Simulation summary

With DFT-HSE06, we obtain for monoclinic BIT a calculated least direct gap of 3.98 eV, a calculated band gap with spin-orbit coupling of 3.42 eV and a calculated least direct gap with spin-orbit coupling of 3.57 eV. Experimentally, Bi4Ti3O12 (phase not stated) has a band gap of 3.1 eV.

Calculations on Y4Zn2InAl in R-3m with DFT-r2SCAN yield a permittivity at 633 nm (ε1) of 2.9 and a permittivity at 633 nm (ε2) of 24.